DFT results

orthorhombic SO₂Cl₂ (sulfuryl chloride) in Fdd2, No. 43
functional: r2SCAN+D3(BJ)
remark: doubtful
volume of the conventional unit cell (40 atoms): 847.5 Å³